{"formula": "RuPdF6", "sg": "P-3", "xc": "SevenNet-0 (machine-learned potential)", "unit cell volume [Å³]": 334.5, "number of atoms in the cell": 24, "volume per atom [Å³]": 13.94}
{"formula": "MnZnB4C16N16", "sg": "P-3m1", "xc": "r²SCAN+rVV10", "conventional cell volume (Z = 1) [Å³]": 575.3}
{"formula": "Mn11ZrSi16O48", "sg": "C222", "xc": "r²SCAN+U+rVV10", "unit cell volume [Å³]": 1596, "number of formula units Z": 2, "volume per atom [Å³]": 10.50}
{"formula": "NbTaNa2O6", "sg": "R-3", "xc": "MACE-MPA-0 (machine-learned potential)", "unit cell volume (hexagonal axes) [Å³]": 369.3, "number of formula units Z": 3, "volume per atom [Å³]": 12.31}
{"formula": "W7MnSe16", "sg": "P-6m2", "xc": "r²SCAN+rVV10", "conventional cell volume [Å³]": 497.8, "number of formula units Z": 1}
{"formula": "FeCo4Pd", "sg": "P3m1", "xc": "r²SCAN", "volume of the unit cell [Å³]": 70.73, "number of formula units Z": 1}
{"formula": "FeP2O6", "sg": "I4_122", "xc": "r²SCAN+U", "volume of the unit cell [Å³]": 1038, "number of atoms in the cell": 36, "volume per atom [Å³]": 28.82}
{"formula": "NbLi3S4", "sg": "P-43m", "xc": "PBEsol", "volume of the unit cell (8 atoms) [Å³]": 218.0}
{"formula": "UPS", "sg": "I4/mmm", "xc": "r²SCAN+rVV10", "conventional cell volume (Z = 4) [Å³]": 236.0}
{"formula": "CsPO2Se", "sg": "P-1", "xc": "r²SCAN+rVV10", "cell volume [Å³]": 478.4, "number of atoms in the cell": 20}
{"formula": "In3Pd4La", "sg": "R-3m", "xc": "r²SCAN", "volume of the conventional unit cell (hexagonal axes, Z = 3) [Å³]": 484.1}
{"formula": "PdNiSr2N", "sg": "P4/mmm", "xc": "r²SCAN", "unit cell volume [Å³]": 101.2, "number of formula units Z": 1}
{"formula": "ordered Sn0.5Ge0.5", "sg": "F-43m", "xc": "mBEEF", "unit cell volume [Å³]": 230.6, "number of atoms in the cell": 8}
{"formula": "tetragonal perovskite sodium tantalate", "xc": "PBEsol", "unit-cell volume [Å³]": 119.3, "number of formula units Z": 2}
{"formula": "CuAu-ordered GaInSb2", "xc": "MACE-MPA-0 (machine-learned potential)", "unit-cell volume [Å³]": 131.4, "number of formula units Z": 1, "volume per atom [Å³]": 32.86}
{"formula": "MgCd2S2Te", "sg": "Cm", "xc": "PBEsol", "cell volume [Å³]": 324.2, "number of formula units Z": 2, "volume per atom [Å³]": 27.01}
{"formula": "Li2InGaSe4", "sg": "I-42m", "xc": "SOGGA", "conventional cell volume [Å³]": 361.9, "number of formula units Z": 2, "volume per atom [Å³]": 22.62}
{"formula": "Al4GaSc5", "sg": "P4/mmm", "xc": "r²SCAN", "unit-cell volume [Å³]": 190.5, "number of formula units Z": 1}
{"formula": "WBSe3", "sg": "P-3m1", "xc": "r²SCAN+rVV10", "unit-cell volume [Å³]": 378.4, "number of formula units Z": 4, "volume per atom [Å³]": 18.92}
{"formula": "Ni4RhMnMg2C2", "sg": "I4/mmm", "xc": "PBEsol", "remark": "not the ground state", "conventional cell volume [Å³]": 223.8, "number of formula units Z": 2}
{"formula": "ordered Ga0.75Al0.25P0.5As0.5", "sg": "P3m1", "xc": "PBEsol", "cell volume V [Å³]": 171.3, "number of atoms in the cell": 8}
{"formula": "Tl2SiCl6", "sg": "Fm-3m", "xc": "HSE06", "conventional cell volume [Å³]": 968.7, "number of formula units Z": 4}
{"formula": "In2GaAlN4", "sg": "R3m", "xc": "PBEsol", "unit cell volume (hexagonal axes) [Å³]": 314.7, "number of atoms in the cell": 24, "volume per atom [Å³]": 13.11}
{"formula": "cubic titanium dioxide", "sg": "Fm-3m", "xc": "r²SCAN", "cell volume V [Å³]": 110.7, "number of formula units Z": 4, "volume per atom [Å³]": 9.228}